First-principles data

RbNaNpBr6 [P-31c]
functional: r2SCAN+U
band center ε_4p − E_VBM of occupied Br states: -1.07 eV

Ag2MnV2Te6 [C2/m]
functional: r2SCAN+rVV10
Mn-site μ_spin magnitude (incl. SOC): 3.87 μB
V-site μ_spin magnitude (incl. SOC): 2.11 μB
Te-site μ_spin magnitude (incl. SOC): 0.15 μB
net spin moment with SOC: 7.51 μB per formula unit

Ti2Fe2Ir2AlGa [P-4m2]
functional: r2SCAN
atomic volume: 13.2 Å3/atom

copper vanadium selenide [P-43m], N-on-Se substitution (N_Se), optimal growth conditions for forming the defect
functional: r2SCAN with HSE06 band edges
remark: further charges may be stable
defect formation enthalpy with the Fermi energy at midgap: 1.90 eV